{"formula": "PdCo3Ge2Si2", "sg": "Pm", "xc": "DFT (PBE)", "unit cell volume (8 atoms) [Å³]": 106.3, "volume per atom [Å³]": 13.29}
{"formula": "Hf₅Mn₄Fe", "sg": "P4/mmm", "xc": "SevenNet-0 (machine-learned potential)", "unit cell volume (10 atoms) [Å³]": 156.0}
{"formula": "NbSi4CGe4", "sg": "R3m", "xc": "DFT (PBEsol)", "unit cell volume (hexagonal axes, Z = 3) [Å³]": 571.6}
{"formula": "Ca3PbS4", "sg": "Pm-3m", "xc": "r2SCAN+rVV10", "unit cell volume (Z = 1) [Å³]": 191.0}
{"formula": "Sr₅P₂O₂", "sg": "Pmn2₁", "xc": "DFT (r2SCAN)", "unit cell volume (Z = 2) [Å³]": 473.0}
{"formula": "MgZn₃In₄As₄Se₄", "sg": "R3m", "xc": "DFT (PBEsol)", "unit cell volume (hexagonal axes, 48 atoms) [Å³]": 1246, "volume per atom [Å³]": 25.96}
{"formula": "MnIrCuZn", "sg": "F-43m", "xc": "DFT (r2SCAN)", "remark": "not the ground state", "unit cell volume [Å³]": 215.9, "number of atoms in the cell": 16, "volume per atom [Å³]": 13.49}
{"formula": "Cd3GeS4", "sg": "R3m", "xc": "MACE-MPA-0 (machine-learned potential)", "unit cell volume (hexagonal axes, 24 atoms) [Å³]": 506.9}